rhombohedral Ba$_{3}$GeO (space group R-3c, rhombohedral) | r2SCAN+rVV10 | net magnetic moment: 0.00 μB/formula unit
orthorhombic MnInZrTe$_{3}$ (space group Cmcm, orthorhombic) | r2SCAN+rVV10 | net magnetic moment: 0.00 μB/formula unit
Cs2As3 (space group Fmmm) | r2SCAN+rVV10 | net magnetic moment: 0.00 μB/formula unit
rhombohedral Na$_{3}$Cr$_{2}$O$_{4}$F (space group R3m, rhombohedral) | DFT-PBE | net magnetic moment: 0.00 μB/formula unit
orthorhombic ScInTe$_{3}$ (space group Pnma, orthorhombic) | DFT (r2SCAN) | net magnetic moment: 0.00 μB/formula unit
hexagonal Zr$_{6}$Au$_{3}$C$_{4}$ (space group P6$_{3}$/mmc, hexagonal) | DFT (r2SCAN) (remark: the magnetic order is undecided) | net magnetic moment: 0.69 μB/formula unit
cubic Rh$_{2}$ZnGe (space group Fm-3m, cubic) | DFT (r2SCAN) | net magnetic moment: 0.00 μB/formula unit
orthorhombic LiCaAs (space group Pnma, orthorhombic) | DFT (r2SCAN) | net magnetic moment: 0.00 μB/formula unit
Mn2Ga2C (space group P63/mmc) | DFT (r2SCAN) (remark: the magnetic order is undecided) | net magnetic moment: 4.58 μB/formula unit
tetragonal Tl$_{2}$CoF$_{4}$ (space group I4/mmm, tetragonal) | DFT (r2SCAN) | net magnetic moment: 0.00 μB/formula unit
monoclinic Pd$_{13}$Al$_{2}$ (space group C2/m, monoclinic) | DFT (r2SCAN) (remark: the magnetic order is undecided) | net magnetic moment: 0.6 μB/formula unit
alpha-Ag$_{3}$VO$_{4}$ | DFT (r2SCAN) | net magnetic moment: 0.00 μB/formula unit
KCoF3 (space group P4/mmm) | DFT (LDA) | net magnetic moment: 0.00 μB/formula unit
AuV2TaN (space group P4/mmm, #123) | DFT (r2SCAN) | net magnetic moment: 0.00 μB/formula unit
AgInS2 (space group F-43m) | DFT-PBE | net magnetic moment: 0.00 μB/formula unit
HgNbO3 (space group R-3) | r2SCAN+U | net magnetic moment: 0.00 μB/formula unit
rhombohedral TiMn$_{2}$ (space group R-3m, rhombohedral) | DFT (r2SCAN) | net magnetic moment: 1.8 μB/formula unit
rhombohedral Rb$_{5}$AuP$_{2}$ (space group R-3m, rhombohedral) | r2SCAN+rVV10 | net magnetic moment: 0.00 μB/formula unit
cubic Ca$_{3}$Al$_{2}$Si$_{3}$O$_{12}$ (space group Ia-3d, cubic) | r2SCANh | net magnetic moment: 0.00 μB/formula unit
orthorhombic CaO$_{2}$ (space group Cmce, orthorhombic) | DFT (r2SCAN) | net magnetic moment: 0.00 μB/formula unit
orthorhombic CsMgPuSe$_{3}$ (space group Cmcm, orthorhombic) | r2SCAN+rVV10 | net magnetic moment: 0.00 μB/formula unit
orthorhombic CdNi$_{5}$ (space group Cmmm, orthorhombic) | hybrid DFT (HSE06) (remark: another spin order may be lower) | net magnetic moment: 3.80 μB/formula unit
Li2PaTiSe4 (space group P2/m) | DFT (r2SCAN) | net magnetic moment: 0.00 μB/formula unit
monoclinic SrCa$_{3}$Ni$_{4}$(SO$_{4}$)$_{8}$ (space group C2, monoclinic) | DFT-PBEsol | net magnetic moment: 0.00 μB/formula unit